{"formula": "FeScSe₃", "sg": "#2", "xc": "r2SCAN+rVV10", "E_hull (compound itself excluded from the hull) [meV per atom]": 34}
{"formula": "Y3GeTaCl5", "sg": "P21/m", "xc": "r2SCAN+rVV10", "E_hull (compound itself excluded from the hull) [meV per atom]": 87, "cohesive energy E_c [eV/atom]": 5.17, "total density of states (TDOS) at E_F [per eV per atom]": 0.14}
{"formula": "Al₂VO₄", "sg": "#28", "xc": "r2SCAN+U", "E_hull (compound itself excluded from the hull) [meV per atom]": 38}
{"formula": "ordered Ag₃AuTe₁.₅S₀.₅", "sg": "#5", "xc": "r2SCAN+rVV10", "E_hull (compound itself excluded from the hull) [meV per atom]": 13}